[r²SCAN+rVV10 shifted to the HSE06 gap] BaSiP2 (space group C2/c): calculated onset energy in excess of the band gap E_g = 0.77 eV, lowest photon energy with direct absorption coefficient α_dir ≥ 10 μm⁻¹ = 2.77 eV, direct-transition absorption coefficient α(589 nm) = 0.73 per μm, theoretical maximum power conversion efficiency of a 0.5 μm thick solar cell from direct absorption = 15.5 %
[r²SCAN+rVV10 and PBEsol+U] V2Ba3S7 (space group P6_3, No. 173): max. polar LO freq. = 511 cm^-1
[DFT-r2SCAN] Au2Ho (space group I4/mmm, No. 139): electrical resistivity at 300 K = 9.9 μΩ·cm
[DFT-HSE06] IrNiCl6 (space group P-31c, No. 163): maximum magnitude of the atomic-sphere moment μ(Ni) = 1.66 μ_B, maximum magnitude of the atomic-sphere moment μ(Ir) = 0.58 μ_B
[r²SCAN + SOC] BiLi5O5 (space group C2/m, No. 12): spin splitting of the valence band = 0.00 meV, linear-in-k valence-band spin-splitting parameter = 0.00 eV Å, conduction-band spin splitting Δ_c = 0.00 meV, spin-splitting parameter α of the conduction band = 0.00 eV Å
[DFT-PBEsol] ScSr2PO6 (space group Fm-3m, No. 225): lowest Γ-point phonon frequency excluding acoustic modes (imaginary reported as negative) = 124.2 cm^-1, average electronic part of the relative permittivity = 4.379, direction-averaged n(0) = 2.092, linear birefringence (e-ray index minus o-ray index) = 0.000
[PET-OMat-S (machine-learned potential)] ordered AlP0.2As0.4Sb0.4 (space group Imm2, No. 44): cell volume per atom = 25.5 Å^3/atom
[r²SCAN + SOC] Sn2As2Te5 (space group P-3m1, No. 164) (remark: The undoped crystal's own electrons and holes change the coefficient by 10 μV/K or more up to 10¹⁹ per cm³ at 300 K, up to 10²⁰ at 600 K and up to 10²⁰ at 900 K, and the second set's often at heavier doping and lower temperature too. Those values hang on the gap, and on giving electrons and holes the same relaxation time. r2SCAN usually makes a gap too narrow): thermoelectric power of the undoped crystal at 300 K = 134 μV/K, thermoelectric power of the undoped crystal at 600 K = 87 μV/K